Simulation summary

Ba2F24PV3 (R-3), start: r²SCAN by derived from DFT (r2SCAN) => energy gap Eg of the r²SCAN calculation used as input to G₀W₀ 3.50 eV